DFT results

| formula | symmetry | functional | result |
|---|---|---|---|
| TiTa2O7 | I-4m2 | r2SCAN+rVV10 | unit-cell volume (20 atoms) 260.4 Å³ |
| Ba2Cd17 | R-3m | r2SCAN | volume of the unit cell (hexagonal axes) 1377 Å³; number of formula units Z 3 |
| MgLa2MoO6 | R-3 | r2SCAN | unit-cell volume (hexagonal axes) 376.1 Å³; number of formula units Z 3 |
| MgMoSe4 | P2/c | PBEsol | conventional cell volume (Z = 2) 273.6 Å³ |